First-principles data

Y2Pt6Si (C2/m) / DFT-r2SCAN / width of the photon-energy range with hyperbolic dispersion: 0.00 eV / average imaginary part of the interband relative permittivity (800–2500 nm): 36
HfTa<sub>4</sub>W (No. 12) / DFT-r2SCAN / width of the photon-energy range with hyperbolic dispersion: 0.00 eV / average imaginary part of the interband relative permittivity (800–2500 nm): 33
LaPtIn<sub>3</sub> (No. 107) / DFT-r2SCAN / width of the photon-energy range with hyperbolic dispersion: 0.00 eV / average imaginary part of the interband relative permittivity (800–2500 nm): 30
Sr2Mg3Al (R-3m) / DFT-r2SCAN / width of the photon-energy range with hyperbolic dispersion: 0.00 eV / average imaginary part of the interband relative permittivity (800–2500 nm): 39
Y6AuSe2S3 (C2/m) / DFT-r2SCAN / width of the photon-energy range with hyperbolic dispersion: 0.00 eV / average imaginary part of the interband relative permittivity (800–2500 nm): 31
LaAgIn<sub>2</sub> (No. 63) / DFT-r2SCAN / width of the photon-energy range with hyperbolic dispersion: 0.00 eV / average imaginary part of the interband relative permittivity (800–2500 nm): 35
MgNiAl<sub>3</sub> (No. 62) / DFT-r2SCAN / width of the photon-energy range with hyperbolic dispersion: 0.00 eV / average imaginary part of the interband relative permittivity (800–2500 nm): 64
AgZn<sub>6</sub>Al<sub>2</sub> (No. 12) / DFT-r2SCAN / width of the photon-energy range with hyperbolic dispersion: 0.00 eV / average imaginary part of the interband relative permittivity (800–2500 nm): 18
LaIr<sub>2</sub>Al<sub>3</sub> (No. 12) / DFT-r2SCAN / width of the photon-energy range with hyperbolic dispersion: 0.00 eV / average imaginary part of the interband relative permittivity (800–2500 nm): 47
RhGaGe (Ima2) / DFT-r2SCAN / width of the photon-energy range with hyperbolic dispersion: 0.00 eV / average imaginary part of the interband relative permittivity (800–2500 nm): 35
Y<sub>3</sub>P<sub>2</sub>Te (No. 164) / DFT-r2SCAN / width of the photon-energy range with hyperbolic dispersion: 0.49 eV / average imaginary part of the interband relative permittivity (800–2500 nm): 7.1
InGa2Ge2 (I4/mmm) / DFT-r2SCAN / width of the photon-energy range with hyperbolic dispersion: 0.00 eV / average imaginary part of the interband relative permittivity (800–2500 nm): 50
La<sub>2</sub>Ni<sub>3</sub>PdGa<sub>2</sub> (No. 156) / DFT-r2SCAN / width of the photon-energy range with hyperbolic dispersion: 0.00 eV / average imaginary part of the interband relative permittivity (800–2500 nm): 27
MgNi<sub>2</sub>Sn (No. 194) / DFT-r2SCAN / width of the photon-energy range with hyperbolic dispersion: 0.00 eV / average imaginary part of the interband relative permittivity (800–2500 nm): 17
YMgNi<sub>4</sub>Sn<sub>2</sub> (No. 166) / DFT-r2SCAN / width of the photon-energy range with hyperbolic dispersion: 0.00 eV / average imaginary part of the interband relative permittivity (800–2500 nm): 23
AgMgSn<sub>2</sub>Se<sub>4</sub> (No. 10) / DFT-r2SCAN / width of the photon-energy range with hyperbolic dispersion: 0.00 eV / average imaginary part of the interband relative permittivity (800–2500 nm): 7.0
Mg<sub>6</sub>Cu<sub>2</sub>Ag (No. 71) / DFT-r2SCAN / width of the photon-energy range with hyperbolic dispersion: 0.00 eV / average imaginary part of the interband relative permittivity (800–2500 nm): 74
Pd4PtSn (Cmmm) / DFT-r2SCAN / width of the photon-energy range with hyperbolic dispersion: 0.00 eV / average imaginary part of the interband relative permittivity (800–2500 nm): 46
AuZn<sub>4</sub> (No. 87) / DFT-r2SCAN / width of the photon-energy range with hyperbolic dispersion: 0.00 eV / average imaginary part of the interband relative permittivity (800–2500 nm): 61
Nb<sub>6</sub>MoZn (No. 139) / DFT-r2SCAN / width of the photon-energy range with hyperbolic dispersion: 0.00 eV / average imaginary part of the interband relative permittivity (800–2500 nm): 60